Calculations on Sr$_2$InSbSe$_5$ (Cmc2$_1$) with r²SCAN+rVV10 yield a spontaneous polarisation of 26.9 μC/cm2, an upper bound on the polarization switching barrier of 111 meV/atom, an upper bound on the polar well depth of 111 meV/atom, an upper limit on the intrinsic ferroelectric switching field E$_{sw}$ of 58.2 MV/cm and an energy of the nonpolar reference structure relative to the polar phase of 111 meV/atom.
With r²SCAN+U, we obtain for NbVO$_4$ (Cmm2) a spontaneous polarisation of 31.3 μC/cm2 and an upper bound on the polarization switching barrier of 1.1 meV/atom.
Calculations on Ca$_3$V$_2$O$_7$ (Cm) with r²SCAN+U yield a spontaneous polarisation of 8.5 μC/cm2.